## MoSi2-type Ti2Pd (I4/mmm), (101) surface, 14.7 Å film
r2SCAN+SOC results
density of states N(E) averaged over approximately E_F ± 0.2 eV: 0.858 states/eV per atom

## Au7Ag2In2 (C2/m), (110) surface, 18.6 Å film
BLYP results
density of states N(E) averaged over approximately E_F ± 0.2 eV: 0.284 states/eV per atom